Within r²SCAN with HSE06 band edges, a tantalum vacancy in cubic Ba2YTaO6 (space group Fm-3m) (at the defect's most favorable μ limit) (remark: The perfect crystal gains by a distortion that a defect or a carrier set off in another calculation, so it is probably unstable at 0 K, and these numbers are for the undistorted form) is found to have a defect formation energy at mid-gap of 3.94 eV.